DFT results

CuCrF5 (No. 12) by r²SCAN+U -> cell volume (Z = 2) 180.2 Å³
In4AsP3 (No. 186) by r²SCAN+rVV10 -> cell volume 417.9 Å³, number of formula units Z 2, volume per atom 26.12 Å³
InGaP2 (No. 156) by DFT-PBE -> cell volume 94.37 Å³, number of formula units Z 1
Ti2Rh (Fd-3m) by DFT-HSE06 -> unit-cell volume 360.8 Å³, number of atoms in the cell 24
B4Se4Cl3F (Amm2) by r²SCAN+D3(BJ) -> cell volume (Z = 2) 568.1 Å³, volume per atom 23.67 Å³
NiVBiO6 (No. 9) by DFT-PBEsol -> conventional cell volume (Z = 4) 492.2 Å³, volume per atom 13.67 Å³
fcc palladium by revPBE -> volume of the unit cell 62.45 Å³, number of atoms in the cell 4, volume per atom 15.61 Å³
cubic diamond (carbon) by MEAM (force field) -> unit cell volume 44.98 Å³, number of atoms in the cell 8